{"compound": "cubic EuPt₄Ag", "space_group": "#216", "method": "r2SCAN meta-GGA", "size of the spin moment per europium atom with spin-orbit interaction included [μ_B]": 6.59, "net spin moment μS from a spin-orbit calculation [μB per formula unit]": 6.78}
{"compound": "tetragonal C₁₂H₈CdN₂O₄S", "space_group": "#113", "method": "r2SCAN+rVV10", "bulk-to-shear modulus ratio": 3.40, "P-wave velocity VP [km s⁻¹]": 5.16, "transverse elastic wave velocity vt [km s⁻¹]": 2.37, "mean sound speed [km s⁻¹]": 2.67, "Debye temperature θD [K]": 347, "amorphous limit of the lattice thermal conductivity [W/(m K)]": 1.0}